When HfON (P3̄m1, #164) is calculated with r2SCAN, the cell volume V (Z = 2) is 67.68 Å³.
When InB2P3 (P63/m) is calculated with r2SCAN+rVV10, the cell volume V is 228.0 Å³ and the number of atoms in the cell is 12.
We ran PBEsol on Ga₂O₃ (Pnma, #62) (remark: doubtful: a label or description may not fit the structure that was computed) and found that its cell volume V is 236.4 Å³ and its number of formula units Z is 4.
We ran PET-OMat-S (machine-learned potential) on AlScCs₂Te₄ (C2, #5) and found that its cell volume V is 722.2 Å³ and its number of atoms in the cell is 16.
When MoV₂Te₆ (C2/m, #12) is calculated with HSE06+D3(BJ), the cell volume V (18 atoms) is 406.1 Å³ and the volume per atom is 22.56 Å³.
We ran r2SCAN+U on VMgSiO₄ (Imma, #74) and found that its cell volume V is 271.6 Å³ and its number of atoms in the cell is 28.
When GaZnAgTe₃ (Cm, #8) is calculated with r2SCAN+rVV10, the cell volume V (Z = 2) is 353.9 Å³ and the volume per atom is 29.49 Å³.
We ran PBE+U on Co₆Zn₄O₁₃ (Fmm2, #42) and found that its cell volume V (92 atoms) is 1237 Å³ and its volume per atom is 13.45 Å³.
When kutnohorite MnCaC₂O₆ is calculated with PBEsol, the cell volume V (hexagonal axes) is 333.3 Å³ and the number of formula units Z is 3.
When Mo₃V₂Hf (Cmmm, #65) is calculated with PBEsol, the cell volume V (12 atoms) is 182.8 Å³ and the volume per atom is 15.23 Å³.
When Rh (R3̄m, #166) is calculated with LDA, the cell volume V (hexagonal axes, 9 atoms) is 119.8 Å³.
We ran LDA on Pt₇Ge₂Si₂ (P3m1, #156) and found that its cell volume V (Z = 1) is 172.8 Å³.
When BiGe₂Te₄ (C2/m, #12) is calculated with r2SCAN+rVV10, the cell volume V is 433.4 Å³ and the number of formula units Z is 2.
We ran r2SCAN on Rh4CoNiZn6 (I4/mmm) and found that its cell volume V is 309.9 Å³ and its number of atoms in the cell is 24.
When CdGaTaO5 (C2/c) is calculated with r2SCAN, the cell volume V (Z = 4) is 404.5 Å³.
We ran r2SCAN+rVV10 on AuRb₃BrCl (P2₁/m, #11) and found that its cell volume V is 463.1 Å³ and its number of atoms in the cell is 12.